Calculated properties

[r2SCAN] GaAl2N3 [Cm], at 300 K: lattice contribution to the thermal conductivity parallel to a = 110 W/(m K), b-axis lattice thermal conductivity = 160 W/(m K), κL along c = 120 W/(m K)